First-principles data

formula & space group & method & result \\
\hline
ordered CsCl$_{0.5}$Br$_{0.5}$ & P4/mmm & PET-OMAD-S (machine-learned potential) & volume of the conventional unit cell (4 atoms) 143.1 Å³ \\
RbAg$_{2}$TlSe$_{2}$ & Pmma & HSE06 hybrid DFT & volume of the conventional unit cell 344.8 Å³; number of atoms in the cell 12; volume per atom 28.73 Å³ \\
Fe$_{2}$TeSe$_{6}$ & P4$_{2}$/mnm & DFT (PBEsol) & volume of the conventional unit cell (Z = 2) 384.5 Å³ \\
Ho$_{2}$SiO$_{4}$Te & Pbcm & r2SCAN meta-GGA & volume of the conventional unit cell (Z = 4) 462.7 Å³ \\
MgCdZn & Imma & HSE06 hybrid DFT & volume of the conventional unit cell (Z = 4) 235.8 Å³; volume per atom 19.65 Å³ \\
Ba2CaSe3 & P-3m1 & r2SCAN meta-GGA & volume of the conventional unit cell (Z = 1) 198.0 Å³ \\
KRhSe2 & R3m & r2SCAN meta-GGA & volume of the conventional unit cell (hexagonal axes) 276.3 Å³; number of formula units Z 3 \\
SrBi$_{2}$O$_{4}$ & C2/m & r²SCAN+D3(BJ) & volume of the conventional unit cell (Z = 4) 502.4 Å³ \\